PbH₂CdO₂Cl₂ in P3m1, #156 / MACE-MPA-0 (machine-learned potential) / lowest Γ-point phonon frequency excluding acoustic modes (imaginary reported as negative) 22.00 cm⁻¹